orthorhombic Ga2Se3 | r2SCAN+rVV10 | phonon entropy at 50 K 24.5 J/(mol K) | phonon entropy at 100 K 67.0 J/(mol K) | phonon entropy at 200 K 134.0 J/(mol K) | phonon entropy at 298 K 179.5 J/(mol K) | phonon entropy at 600 K 263.5 J/(mol K) | phonon entropy at 1000 K 327.0 J/(mol K) [expt.: Ga2Se3 (cubic, F-43m): standard entropy = 179 J/(mol K)]
zinc-blende BePo | r2SCAN | phonon entropy at 50 K 10.8 J/(mol K) | phonon entropy at 100 K 25.2 J/(mol K) | phonon entropy at 200 K 46.4 J/(mol K) | phonon entropy at 298 K 62.2 J/(mol K) | phonon entropy at 600 K 94.2 J/(mol K) | phonon entropy at 1000 K 119.0 J/(mol K)
rhombohedral Cl6Cs2InLi in R-3m | r2SCAN+rVV10 | phonon entropy at 50 K 69 J/(mol K) | phonon entropy at 100 K 168 J/(mol K) | phonon entropy at 200 K 310 J/(mol K) | phonon entropy at 298 K 403 J/(mol K) | phonon entropy at 600 K 573 J/(mol K) | phonon entropy at 1000 K 700 J/(mol K)
monoclinic Ag2F8InNi in P2/m | r2SCAN+U | phonon entropy at 50 K 46 J/(mol K) | phonon entropy at 100 K 122 J/(mol K) | phonon entropy at 200 K 257 J/(mol K) | phonon entropy at 298 K 358 J/(mol K) | phonon entropy at 600 K 553 J/(mol K) | phonon entropy at 1000 K 703 J/(mol K)